First-principles data

r²SCAN predicts that MnRuIrMgC (No. 47) (remark: not the ground state) has a total magnetic moment of 3.87 μB/formula unit.
r²SCAN predicts that Ru8Ag8O27 (No. 6) has a total magnetic moment of 1.13 μB/formula unit.
r²SCAN gives NaBH3 (No. 15) a total magnetic moment of 0.00 μB/formula unit.
r²SCAN gives Rh2BiSb (P21/m) a total magnetic moment of 0.00 μB/formula unit.
HSE06 predicts that In2CdSiP4 (No. 31) has a total magnetic moment of 0.00 μB/formula unit.
HSEsol gives Mg31SnTe24S8 (Cm) a total magnetic moment of 0.00 μB/formula unit.
r2SCAN+rVV10 gives BiB3S6 (No. 146) a total magnetic moment of 0.00 μB/formula unit.
r2SCAN+rVV10 gives BaZrB2O6 (No. 148) a total magnetic moment of 0.00 μB/formula unit.
r²SCAN gives ZnAgHf4 (No. 123) a total magnetic moment of 0.00 μB/formula unit.
r2SCAN+U predicts that Co7HgSr16Te8O48 (No. 2) (remark: the magnetic order is undecided) has a total magnetic moment of 3.00 μB/formula unit.
r²SCAN gives MoCa3O5 (No. 14) (remark: the magnetic order is undecided) a total magnetic moment of 2.00 μB/formula unit.
PBE+U predicts that RhEuLi (No. 62) (remark: another spin order may be lower) has a total magnetic moment of 6.98 μB/formula unit.
r²SCAN gives Ti2CAs (No. 194) a total magnetic moment of 0.00 μB/formula unit.
PBE gives Rh2NpAs2 (No. 129) a total magnetic moment of 0.00 μB/formula unit.
PBEsol predicts that Ni5Pd4Fe2Mn (No. 25) (remark: another spin order may be lower) has a total magnetic moment of 14.09 μB/formula unit.
HSE06 gives NbNaO2 (No. 194) a total magnetic moment of 0.00 μB/formula unit.